Calculated properties

Crystal; Symmetry; Method; Remark; Result; lab value
CuSnPTe; R3m; DFT (r2SCAN); -; "density 5.496 g/cm³; mean distance to the nearest neighbour 2.401 Å; lattice constant a 4.172 Å; lattice constant c 20.49 Å; mean distance from the P site to its first shell of neighbours 2.223 Å"; -
KCuFe(PO4)2; P21/c; r²SCAN+U; -; "density 3.57 g/cm³; energy above competing phases -11 meV/atom"; -
orthorhombic Ni3Cu3V2; Pmmm, orthorhombic; DFT (r2SCAN); -; "density 8.234 g/cm³; mean distance to the nearest neighbour 2.500 Å; lattice constant a 3.389 Å; lattice constant b 3.682 Å; lattice constant c 7.573 Å; mean distance from the Cu site to its 12 nearest neighbours 2.567 Å"; -
Co0.59B0.29Ga0.07C0.05 amorphous alloy; -; DFT (r2SCAN); a learned potential made the glass; density 7.88 g/cm³; -
rhombohedral AlS; R3m, rhombohedral; r²SCAN+rVV10; -; "density 2.25 g/cm³; energy above competing phases 40 meV/atom; cohesive energy 4.42 eV/atom"; -
a-In0.72Mg0.28O1.36; -; r²SCAN+rVV10; a learned potential made the glass; density 6.06 g/cm³; -
tetragonal MnBi2O4; P42/mbc, tetragonal; r²SCAN+U; -; "density 7.46 g/cm³; energy above competing phases 24 meV/atom"; -
trigonal HfO2; P-3m1, trigonal; r²SCAN+rVV10; -; "density 8.51 g/cm³; energy above competing phases 322 meV/atom; cohesive energy 7.67 eV/atom"; "HfO2 (phase not stated): cohesive energy 7.815 eV per atom (heats of formation); HfO2 (tetragonal, P42/nmc): density 10.01 g/cm³ (high-temperature phase)"
tetragonal MnTi6Ge; P-4m2, tetragonal; DFT (r2SCAN); -; "density 5.32 g/cm³; energy above competing phases 57 meV/atom; cohesive energy 4.63 eV/atom; states at Fermi level 1.10 per eV per atom"; -
trigonal ordered CaI1.5Br0.5; P-3m1, trigonal; hybrid DFT (HSE06); -; "density 4.173 g/cm³; mean distance to the nearest neighbour 3.367 Å; lattice constant a 5.480 Å; lattice constant c 8.275 Å; mean distance from the Ca site to its 11 nearest neighbours 3.638 Å"; -
Be3P2; Pmma; r²SCAN+rVV10; -; "density 2.24 g/cm³; energy above competing phases 73 meV/atom; cohesive energy 4.01 eV/atom"; Be3P2 (cubic, anti-Mn2O3 type, Ia-3): density 2.25 g/cm³ (298 K)
amorphous silicon barium lanthanum aluminum oxynitride (Si0.66Ba0.2La0.08Al0.06O1.323N0.271); -; r²SCAN+rVV10; a learned potential made the glass; "density 3.692 g/cm³; Young's modulus 77.286 GPa; mean coordination of the cations 5.022; mean bond length 2.140 Å; formation energy -2.808 eV/atom"; -